{"formula": "cubic intermetallic CaMgAgIn", "sg": "F-43m", "xc": "r2SCAN", "electrons per atom (filled shells, Ag 4d)": 9.9, "band centre from the Fermi level (filled shells, Ag 4d) [eV]": -4.82, "electrons per atom (filled shells, In 5s)": 1.6, "band centre from the Fermi level (filled shells, In 5s) [eV]": -5.43, "electrons per atom (filled shells, In 5p)": 3.4, "band centre from the Fermi level (filled shells, In 5p) [eV]": -1.75}
{"formula": "rhombohedral intermetallic CaY3In4", "sg": "R-3m", "xc": "r2SCAN", "mean Bader basin volume (Ca) [Å³]": 14.8, "mean Bader basin volume (Y) [Å³]": 18.8, "mean Bader basin volume (In) [Å³]": 35.9}
{"formula": "orthorhombic cesium iron titanium sulfide (Cs2FeTiS4)", "sg": "Fddd", "xc": "r2SCAN+rVV10", "magnetic moment [μB per atom]": 0.0}
{"formula": "tetragonal barium platinum silicide (BaPt2Si)", "sg": "I-42d", "xc": "a learned potential, on a structure that the potential relaxed and DFT didn't", "volume by a learned potential, on a structure that it relaxed and DFT didn't [Å³ per atom]": 23.72, "formation energy by a learned potential, on a structure that it relaxed and DFT didn't [eV per atom]": -0.468, "energy above rivals by a learned potential, on a structure that it relaxed and DFT didn't [meV per atom]": 394}
{"formula": "tetragonal intermetallic Co4Ni5(211) surface", "sg": "I4/mmm", "xc": "r2SCAN", "surface energy [J/m²]": 2.5}
{"formula": "trigonal lithium silver plutonium fluoride (LiAgPuF6)", "sg": "P-31c", "xc": "r2SCAN", "sizes of spin moments (with spin-orbit coupling, Pu) [μB]": 3.37, "net spin moment (with spin-orbit coupling) [μB per formula unit]": 3.86}
{"formula": "tetragonal titanium cobalt zinc carbide (Ti7Co3Zn2C7)", "sg": "P4/mmm", "case": "double counting: fixed, bands: pbesol, kelvin: 600", "xc": "PBEsol+DMFT at 600 K with a fixed double counting", "magnetic ions' share of the states at the poorer edge of the gap by DMFT, taken as 0 if there is no gap or a wide band sets it [%]": 0.00}
{"formula": "monoclinic Na3AsBr6", "sg": "P2_1/c", "xc": "r2SCAN+rVV10", "field gradient Vzz (As) [×10²¹ V/m²]": 0.80, "field gradient's asymmetry (As)": 0.91, "quadrupole coupling size (As) [MHz]": 6.05, "highest NQR line (As) [MHz]": 3.41}
{"formula": "antifluorite magnesium germanide", "sg": "Fm-3m", "xc": "phonons at Γ and the response to a field (r2SCAN+rVV10)", "static permittivity, as AMSET was given it": 19.3, "polar phonon's effective energy [meV]": 34}
{"formula": "monoclinic intermetallic SrAg3Au9", "sg": "C2/m", "xc": "r2SCAN", "formation energy [eV per atom]": -0.2}
{"formula": "orthorhombic intermetallic PtAu4Ag(010) surface", "sg": "Cmc2_1", "case": "7.4 Å slab", "xc": "r2SCAN", "remark": "doubtful: the cells may differ in a second way, such as a distortion that only some of them made, so their differences needn't come from the stated change", "distance between the film's outermost nuclei [Å]": 5.762}
{"formula": "cubic intermetallic NbCoRhCu", "sg": "F-43m", "xc": "r2SCAN with spin–orbit coupling", "magnetic anisotropy constant [MJ/m³]": -0.62, "magnetic anisotropy energy [meV per magnetic atom]": -0.21}
{"formula": "Y2ScMg6", "sg": "P6/mmm", "xc": "r2SCAN", "reflectance (450 nm) [%]": 56, "reflectance (550 nm) [%]": 64, "reflectance (633 nm) [%]": 65, "reflectance (650 nm) [%]": 64}
{"formula": "orthorhombic intermetallic PuCu6Al6", "sg": "Immm", "xc": "r2SCAN", "resistivity times mean free path along worst axis [×10⁻¹⁶ Ω m²]": 24.6}
{"formula": "Pr3Si2S8I", "sg": "C2/c", "case": "at 600 K", "xc": "r2SCAN", "lattice thermal conductivity (a) [W/(m K)]": 0.60, "lattice thermal conductivity (b) [W/(m K)]": 0.65, "lattice thermal conductivity (c) [W/(m K)]": 0.71}
{"formula": "tetragonal NbSiAs", "sg": "P4/nmm", "xc": "r2SCAN", "phonon energy below which half of the resistivity at 77 K lies [meV]": 16}